First-principles data

1. CeFeSi2 (P-1): DFT-r2SCAN volume of the unit cell 136.8 Å³, number of atoms in the cell 8, volume per atom 17.10 Å³
2. C18H22CuN4O8S2 (P-1): r2SCAN+rVV10 volume of the unit cell (Z = 1) 486.2 Å³
3. Ag2MoS4 (I-42m): DFT-PBE volume of the unit cell 399.6 Å³, number of atoms in the cell 14, volume per atom 28.54 Å³
4. TiTaWMo (Pmmm): PET-MAD-S 1.6 (machine-learned potential) volume of the unit cell (Z = 1) 65.85 Å³